When LiBi(CO₃)₂ (R3̄) is calculated with r2SCAN, the r2SCAN-calculated ε_inf is 3.63. When Y₂ZnGa₂O₇ (P6₃mc) is calculated with r2SCAN, the r2SCAN-calculated ε_inf is 3.88. When KYCdTe₃ (Cmcm) is calculated with r2SCAN, the r2SCAN-calculated ε_inf is 6.37. We ran r2SCAN on Zn₂P₂Se₆ (R3̄) and found that its r2SCAN-calculated ε_inf is 7.72.